DFT results

Calculations on monoclinic BaWN$_{3}$ (C2/m, monoclinic) with r2SCAN + spin-orbit coupling (remark: The undoped crystal's own electrons and holes change the coefficient by 10 μV/K or more up to 10¹⁸ per cm³ at 900 K, and the second set's often at heavier doping and lower temperature too. Those values hang on the gap, and on giving electrons and holes the same relaxation time. r2SCAN usually makes a gap too narrow. HSE06 gives these bands a gap of 2.02 eV) yield an undoped electrical conductivity over relaxation time at 900 K of 0.0028 ×10¹⁸ per Ω m s. Calculations on NbFeB4 (Pbam) with DFT-r2SCAN yield a niobium 4d occupation number per atom of 4.0, a DOS-weighted average of E − E$_{F}$ over occupied Nb 4d states of -4.39 eV, an iron 3d occupation number per atom of 6.8, a DOS-weighted average of E − E$_{F}$ over occupied Fe 3d states of -2.64 eV, a boron 2p occupation number per atom of 2.6 and a DOS-weighted average of E − E$_{F}$ over occupied B 2p states of -6.09 eV. With r2SCAN+U, we obtain for monoclinic Sr$_{6}$Ni$_{2}$RuO$_{12}$ (C2/m, monoclinic) a ρλ along the worst axis of 249 ×10⁻¹⁶ Ω m² and a transport spin polarization of 100 %. With DFT-r2SCAN, we obtain for tetragonal Sr$_{2}$Pt$_{4}$Zn$_{3}$Ga (P$\bar{4}$m2, tetragonal) a bare intraband plasma frequency ħω_p of 4.27 eV, a lowest of the three principal unscreened plasma energies of 3.20 eV, a lowest plasmon excitation energy of 11.51 eV, a quasi-static Q$_{LSPR}$ (−ε$_{1}$/ε$_{2}$) at 633 nm of 0.51, a solar absorptance α$_{s}$ (opaque) of 36 % and a visible light transmission (VLT) through a 10 nm film of 29 %. With DFT-r2SCAN, we obtain for rhombohedral K$_{2}$Pd$_{3}$Tl (R$\bar{3}$m, rhombohedral) a calculated band gap with SOC of 0.00 eV. Calculations on cubic ordered Mg$_{0.25}$Zn$_{0.75}$S (P$\bar{4}$3m, cubic) with DFT-r2SCAN yield a largest linear electro-optic coefficient of 1.56 pm/V, a maximum electro-optic figure of merit n³r of 17.3 pm/V, a highest n³r normalized by the relative permittivity in the field direction of 2.17 pm/V and a refraction index of 2.229. With DFT-HSE06, we obtain for monoclinic CaEuB$_{12}$O$_{8}$N$_{8}$ (C2, monoclinic) a calculated band-gap energy of 2.55 eV. Calculations on monoclinic Hg$_{2}$PbBi$_{5}$ (Cm, monoclinic) with PET-OMAD-S (machine-learned potential) yield a volume of 29.1 Å³/atom. Calculations on orthorhombic TiSi$_{3}$C$_{4}$ (Pmm2, orthorhombic) (-0.5% biaxial strain parallel to (001)) with DFT-r2SCAN yield an a-axis length of 3.110 Å, a unit-cell parameter b of 6.289 Å, a c-axis lattice parameter of 4.479 Å, a density of 3.414 g/cm³, an average nearest-neighbor distance ⟨d$_{NN}$⟩ of 1.901 Å and a shortest center-to-vertex distance in the Ti coordination polyhedron of 2.004 Å. Calculations on monoclinic Ni$_{2}$AgCu$_{2}$Al$_{5}$ (C2/m, monoclinic) with DFT-PBEsol yield a volume of 13.9 Å³/atom. With DFT-r2SCAN, we obtain for monoclinic Ag$_{5}$F$_{2}$ (C2/m, monoclinic) a 400–700 nm absorption cross section per volume of a sphere in water in the small-particle limit of 36 μm²/μm³ and a 700–1350 nm absorption cross section per volume of a sphere in water in the small-particle limit of 6.8 μm²/μm³. With DFT-HSE06, we obtain for a lithium interstitial defect in rhombohedral Ga$_{3}$O$_{3}$(PO$_{4}$) (R3m, rhombohedral) a trap level E$_{t}$ − E$_{v}$ (+/0) of 5.37 eV and a trap depth E$_{c}$ − E$_{t}$ (+/0) of 0.06 eV.